{"formula": "RuPd2NiSi4", "sg": "Pm", "case": "+0.5% uniaxial strain along [010]", "xc": "r²SCAN+rVV10", "near-Fermi-level density of states (DOS, window half-width ≈ 0.2 eV) [states/eV per atom]": 0.221}